Computed values

NiZrGe half-Heusler by r²SCAN with the gap of HSE06, with independent particles => k (film, λ = 365 nm) 2.83, thin-film refractive index (n) at λ = 365 nm 4.48